Calculated properties

[DFT (PBEsol)] rhombohedral LiTaO₂ (space group R3m): V/N = 10 Å³ per atom
[r2SCAN+U+rVV10] orthorhombic NiOCl (space group Pmmn): V/N = 15 Å³ per atom
[r2SCAN meta-GGA] AcTl3 (space group Pm-3m): V/N = 31 Å³ per atom
[rVV10] ScSiS3 (space group P-31m): V/N = 22 Å³ per atom